According to DFT-HSE06, Cs4Y3ScSe8 (R-3m, rhombohedral) has a theoretical band gap including spin-orbit coupling of 2.32 eV.